First-principles data

## RbVO2(HPO4) in Pbca
DFT-HSE06 results
computed least direct gap: 3.85 eV
computed band gap with spin-orbit coupling: 3.85 eV

## Nb3S4 in #176, vanadium atom occupying a niobium lattice site, 1 in 12
TM results
density of states within about 0.4 eV of the Fermi level: 0.451 states/eV per atom